{"formula": "Na2CaPO4F", "sg": "P21/c, no. 14", "xc": "r2SCAN, harmonic", "highest phonon frequency calculated with r2SCAN [cm^-1]": 1130, "minimum r2SCAN phonon frequency at cell-doubling zone-boundary points (negative if imaginary) [cm^-1]": 47, "upper-to-lower edge frequency ratio of the lowest phonon band gap (r2SCAN, 1 if no gap)": 1.18}
{"formula": "hafnium tantalum tungsten boride HfTaWB2", "sg": "P42/mnm, no. 136", "xc": "r2SCAN, harmonic", "highest phonon frequency calculated with r2SCAN [cm^-1]": 628, "minimum r2SCAN phonon frequency at cell-doubling zone-boundary points (negative if imaginary) [cm^-1]": 88, "top-to-bottom frequency ratio of the lowest-lying gap in the r2SCAN phonon spectrum (set to 1 in the absence of a gap)": 2.18}
{"formula": "zinc titanium nitride ZnTi4N3", "sg": "P63/mmc, no. 194", "xc": "r2SCAN, harmonic", "highest phonon frequency calculated with r2SCAN [cm^-1]": 616, "minimum r2SCAN phonon frequency at cell-doubling zone-boundary points (negative if imaginary) [cm^-1]": 32, "upper-to-lower edge frequency ratio of the lowest phonon band gap (r2SCAN, 1 if no gap)": 1.32, "CV per unit volume at 298 K (r²SCAN, harmonic) [MJ/(m³·K)]": 2.835}